We ran r²SCAN on α-LiNH2 (No. 82) and found that its density is 1.22 g/cm³, its energy above competing phases is -83 meV/atom and its cohesive energy is 3.32 eV/atom. As measured, it has a density of 1.18 g/cm³ (given as specific gravity).
We ran r²SCAN on CaNb3O3 (Pm-3m) and found that its density is 6.94 g/cm³, its energy above competing phases is 444 meV/atom, its cohesive energy is 6.09 eV/atom and its states at Fermi level is 0.66 per eV per atom.
We ran r2SCAN+U on Rb2Mn3F6 (No. 166) and found that its density is 2.30 g/cm³ and its energy above competing phases is 706 meV/atom.
When half-Heusler YNiSb ((001) plane strained biaxially by +3.6%) is calculated with GGA-PBEsol, the density is 6.861 g/cm³, the mean distance to the nearest neighbour is 2.768 Å, the shortest distance from Ni to its first shell of neighbours is 2.768 Å, the longest distance from Ni to its first shell of neighbours is 2.768 Å and the strain normal to the (001) plane is -1.468 %.